| compound | space group | functional | result |
|---|---|---|---|
| Sr₂Au₇Zn | P4̄m2, #115 | r²SCAN | plasma frequency 4.35 eV; rms Fermi velocity 5.71 ×10⁵ m/s; resistivity times mean free path 16.9 ×10⁻¹⁶ Ω m²; lowest plasma frequency 3.98 eV; highest plasma frequency 5.00 eV; resistivity times mean free path along best axis 12.7 ×10⁻¹⁶ Ω m² |
| Yb₂RuH₆ | Fm3̄m, #225 | r²SCAN | plasma frequency 0.70 eV; rms Fermi velocity 0.96 ×10⁵ m/s; resistivity times mean free path 163 ×10⁻¹⁶ Ω m² |
| La₂MgPt₃P₄ | P4̄m2, #115 | r²SCAN | plasma frequency 2.47 eV; rms Fermi velocity 3.67 ×10⁵ m/s; resistivity times mean free path 32.6 ×10⁻¹⁶ Ω m²; lowest plasma frequency 1.91 eV; highest plasma frequency 2.71 eV; resistivity times mean free path along best axis 28.7 ×10⁻¹⁶ Ω m² |
| RuRh₂Pt₃ | P2₁/m, #11 | r²SCAN | plasma frequency 4.83 eV; rms Fermi velocity 3.24 ×10⁵ m/s; resistivity times mean free path 7.51 ×10⁻¹⁶ Ω m²; lowest plasma frequency 4.27 eV; highest plasma frequency 5.42 eV; resistivity times mean free path along best axis 6.30 ×10⁻¹⁶ Ω m² |